Crystal; Space group; System; Method; Remark; Defect formation enthalpy with the Fermi energy at midgap [eV]
Sn2TiO4; P42/mbc; point defect O_i, in the growth that favours it most; r2SCAN with HSE06 band edges; further charges may be stable; 2.02
Ir2GaBiS6; P21/m; point defect V_Bi, in the growth that favours it most; r2SCAN with HSE06 band edges; further charges may be stable; 0.95
Cd4MgSe5; I-4; point defect Mg_Cd, in the growth that favours it most; r2SCAN+rVV10 with HSE06 band edges; -; 0.02
Ga2AlN3; Imm2; Ni on Ga's site, in the growth that favours it most; r2SCAN with HSE06 band edges; -; 3.26
Be2SeS; I-42d; point defect F_S, in the growth that favours it most; r2SCAN with HSE06 band edges; -; 1.69
Ga2CuAgSe4; I-4; point defect Cu_Ga, site 2d at 0 0.5 0.75, in the growth that favours it most; r2SCAN with HSE06 band edges; further charges may be stable; 0.38
CaSc2O4 (calcium scandium oxide); Cmcm; point defect Sc_Ca, in the growth that favours it most; r2SCAN with HSE06 band edges; further charges may be stable; -1.62
Al2MgSiN4; I-42m; point defect V_Mg, in the growth that favours it most; r2SCAN with HSE06 band edges; further charges may be stable; 4.24